Calculated properties

| Compound | Space group | Functional | Formation energy [eV per atom] | experiment |
|---|---|---|---|---|
| Bi$_{12}$CrO$_{20}$ | No. 197 | r2SCAN+U | -1.45 | - |
| AlAsO$_{4}$ | No. 82 | r2SCAN | -2.16 | AlAsO4 (P3121): formation enthalpy = -1431.1 kJ/mol (298.15 K) |